Simulation summary

At the SevenNet-0 (machine-learned potential) level, moganite (silicon dioxide) (space group C2/c, no. 15) shows a unit cell volume of 499.4 Å³ and a number of atoms in the cell of 36.
At the LDA level, Cu2TlAlSe2S2 (space group P1) shows a unit cell volume (Z = 1) of 167.7 Å³.
According to CHGNet 0.3.0 (machine-learned potential), trigonal InAlNSb (space group P3m1, no. 156) has a unit cell volume of 87.21 Å³, a number of atoms in the cell of 4 and a volume per atom of 21.80 Å³.
According to SCAN, rock-salt CaSe (space group Fm-3m) has a unit cell volume of 209.5 Å³ and a number of formula units Z of 4.
At the rVV10 level, triclinic C<sub>10</sub>H<sub>8</sub>ClP<sub>3</sub> (space group P-1, no. 2) shows a unit cell volume of 567.6 Å³ and a number of atoms in the cell of 44.
At the HSE06 level, cubic Ru (ruthenium metal) (space group Pm-3n, no. 223) shows a unit cell volume (8 atoms) of 109.1 Å³.
At the r2SCAN level, Ga2Al3As4Sb (space group Imm2) shows a unit cell volume of 480.9 Å³ and a number of formula units Z of 2.
At the r²SCAN+rVV10 level, rhombohedral LaBr (lanthanum monobromide) (space group R-3m, no. 166) shows a unit cell volume (hexagonal axes, Z = 6) of 431.3 Å³.
According to r2SCAN, NaLuHf2O6 (space group R3) has a unit cell volume (hexagonal axes) of 382.5 Å³ and a number of atoms in the cell of 30.
At the rVV10 level, monoclinic As<sub>3</sub>PTe<sub>6</sub> (space group Pm, no. 6) (remark: doubtful: the cells may differ in a second way, such as a distortion that only some of them made, so their differences needn't come from the stated change) shows a unit cell volume of 295.9 Å³, a number of formula units Z of 1 and a volume per atom of 29.59 Å³.
According to LDA, orthorhombic Ni<sub>2</sub>AgAl<sub>3</sub> (space group Cmmm, no. 65) has a unit cell volume of 151.3 Å³ and a number of atoms in the cell of 12.
At the SevenNet-0 (machine-learned potential) level, orthorhombic KVOSe (space group Pmm2, no. 25) (remark: doubtful: it relaxed to a cell whose proportions differ from the given one's by over 8%) shows a unit cell volume (4 atoms) of 94.05 Å³.
At the rVV10 level, β-CdTeO3 (space group Pnma) shows a unit cell volume (80 atoms) of 1241 Å³.
According to Stillinger-Weber (force field), orthorhombic Cd<sub>4</sub>SSe<sub>2</sub>Te (space group Amm2, no. 38) has a unit cell volume (16 atoms) of 454.6 Å³ and a volume per atom of 28.41 Å³.
At the PET-OMAD-S (machine-learned potential) level, vacancy-ordered double perovskite cesium hexachlorotellurate shows a unit cell volume of 1137 Å³, a number of atoms in the cell of 36 and a volume per atom of 31.59 Å³.
According to SevenNet-0 (machine-learned potential), rhombohedral H<sub>2</sub>TaNbO<sub>6</sub> (space group R32, no. 155) has a unit cell volume (hexagonal axes) of 547.3 Å³, a number of formula units Z of 6 and a volume per atom of 9.122 Å³.
According to r2SCAN, monoclinic Tl<sub>2</sub>Pb<sub>2</sub>O<sub>3</sub> (space group C2/c, no. 15) has a unit cell volume (Z = 4) of 634.5 Å³.
At the rev-vdW-DF2 level, hexagonal WReSe<sub>4</sub> (space group P-6m2, no. 187) shows a unit cell volume (6 atoms) of 122.5 Å³.
According to r2SCAN, SrSc2O4 (space group Pnma) has a unit cell volume of 348.9 Å³ and a number of formula units Z of 4.
According to PET-OMat-S (machine-learned potential), tetragonal Sr<sub>2</sub>ZrMnO<sub>6</sub> (space group P4/mmm, no. 123) has a unit cell volume (Z = 1) of 132.6 Å³.
According to PBEsol, fluorite titania (space group Fm-3m, no. 225) has a unit cell volume (12 atoms) of 109.2 Å³ and a volume per atom of 9.102 Å³.
According to r²SCAN+U, monoclinic K<sub>4</sub>Ti<sub>9</sub>O<sub>20</sub> (space group C2, no. 5) has a unit cell volume of 889.7 Å³ and a number of formula units Z of 2.
According to HSE06, monoclinic Zr<sub>4</sub>Si<sub>5</sub>Ge<sub>3</sub> (space group Cm, no. 8) has a unit cell volume (24 atoms) of 410.6 Å³.
At the vdW-DF-cx level, D023 zirconium trialuminide (space group I4/mmm, no. 139) shows a unit cell volume of 275.5 Å³ and a number of formula units Z of 4.